Calculated properties

Interstitial H paired with a F-on-O substitution in sinoite (Si2N2O) was studied in HSE, where its net spin moment (charge +2) equals 0 μB and its net spin moment (charge -2) equals 0 μB.
B on Al's site next to Si on Al's site in wurtzite AlN (P63mc) was studied in HSE, where its net spin moment (charge +2) equals 1 μB, its net spin moment (charge +1) equals 0 μB, its net spin moment (charge 0) equals 1 μB and its net spin moment (charge -1) equals 0 μB.
A N-on-O substitution paired with a F-on-O substitution in zircon-type ZrSiO4 was studied in HSE (remark: F_O–N_O(+5) may not be converged; the host may rearrange around F_O–N_O(+5)), where its net spin moment (charge +5) equals 1 μB.
A Ga vacancy paired with an Al-on-Ga substitution in ZnGaInO4 (P2/m) (ordered alloy phase) was studied in HSE (remark: the host may rearrange around Al_Ga–v_Ga(0); Al_Ga–v_Ga can rearrange into a lower defect), where its net spin moment (charge 0) equals 1 μB.